Within r²SCAN with HSE06 band edges, the Ga2AsSb (001)–CoPt interface (remark: this method failed its lab check) is found to have a barrier height Φ_Bn of 0.22 eV and a barrier height Φ_Bp of 0.19 eV.
Within r²SCAN+SOC, tetragonal MgZnGeS4 (space group I-4, tetragonal) is found to have a mean atomic volume of 21.8 Å^3/atom.
cubic Fe2AlGe (space group Pm-3m, cubic) was studied in DFT-r2SCAN, where its E_form equals 0.03 eV/atom.
Within MACE-MPA-0 (machine-learned potential), PbSi4O9 (space group C2) is found to have a minimum optical phonon frequency ω_min at the Γ point (imaginary modes negative) of 47.40 cm^-1.
Within r²SCAN+U, monoclinic KCr2O4 (space group P2/m, monoclinic) is found to have a minimum Cr–O interatomic distance of 1.94 Å and a minimum K–O interatomic distance of 2.70 Å.
Electrons in ZnC2O4N4H6 (space group Pc) was studied in HSE06 + SOC, where its peak thermoelectric power factor per relaxation time at 300 K equals 7.7 ×10¹⁰ W/(m K² s), its peak thermoelectric power factor per relaxation time at 600 K equals 15 ×10¹⁰ W/(m K² s) and its peak thermoelectric power factor per relaxation time at 900 K equals 18 ×10¹⁰ W/(m K² s).
The (110) surface of Y3ScO6 (space group Ia-3) (ending in YO2 over Sc2O2, from the bulk band edges) was studied in DFT-HSE06, where its surface electron affinity equals 1.03 eV.
orthorhombic Sr3BiP (space group Pnma, orthorhombic) was studied in r²SCAN+rVV10, where its stiffness matrix element C44 equals 16.4 GPa, its stiffness matrix element C55 equals 22.0 GPa and its stiffness matrix element C66 equals 21.1 GPa.